compound & symmetry & case & functional & m_e* [m_0] & experiment \\
\hline
Na2ZnGeBr6 & R3 & - & r2SCAN+rVV10 & 0.81 & - \\
indium oxide (In2O3) & Cmc21 & +3% biaxial strain in the (001) plane & LDA & 0.25 & unstrained In2O3 (cubic, Ia-3): electron mass 0.3 m_e \\